First-principles data

monoclinic CaNp(PO4)2 (C2, no. 5) | r2SCAN shifted to the HSE06 gap | refractive index at long wavelengths 1.77 | electronic permittivity 3.12 | refractive index at 589 nm 1.79 | birefringence at long wavelengths 0.058 | birefringence at 589 nm 0.059 | Abbe number 39
NaBaCr2F9 (P21/c) | r2SCAN+U shifted to the HSE06 gap | refractive index at long wavelengths 1.53 | electronic permittivity 2.35 | refractive index at 589 nm 1.54 | birefringence at long wavelengths 0.004 | birefringence at 589 nm 0.005 | Abbe number 69